DFT results

Au2Mg4Ge (R-3m); DFT (r2SCAN); spectral width of the hyperbolic regime 0.00 eV; average interband contribution to Im(ε) in the 800–2500 nm range 48
Lu3AuO6 (P-1); hybrid DFT (HSE06); calculated band-gap energy 3.50 eV
PbSiP2 (I-42d); DFT-PBEsol; wavenumber of the lowest-lying optical phonon at the Brillouin zone centre (negative if imaginary) 47.95 1/cm
AlZn2Co5B2 (P4/mbm); DFT (r2SCAN); DOS at the Fermi level 0.38 per eV per atom
PtNi3Sr2Sb4 (P-4m2); DFT (r2SCAN); N(E_F) including spin-orbit coupling 0.55 per eV per atom
Hg2STe (P-4m2), point defect P(Te), 1 of 8 replaced; hybrid DFT (HSE06); calculated ε(lowest unoccupied) − ε(highest occupied) 0.000 eV
AgBiSCl2 (Cmcm), Sr on Ag's site, in the growth that favours it most; r2SCAN with HSE06 band edges; formation energy at the VBM for charge state +1 -0.02 eV; formation energy at the VBM for charge state 0 1.94 eV; formation energy at the VBM for charge state -1 4.14 eV
Ru2Mg2Ge (P4/mbm); DFT (r2SCAN); logarithmic volume derivative of the magnetic moment 3.19; modulus of hydrostatic compression 116 GPa